Within DFT-r2SCAN, Pt$_{2}$AuAl in #123 is found to have a real part ε$_{1}$ of the complex permittivity for 633 nm light of -9.8 and a dielectric loss factor ε″ at 633 nm wavelength of 17.